Computed values

ThTi2N4 (#62) by DFT-r2SCAN → unit cell volume 387.5 Å³, number of atoms in the cell 28, volume per atom 13.84 Å³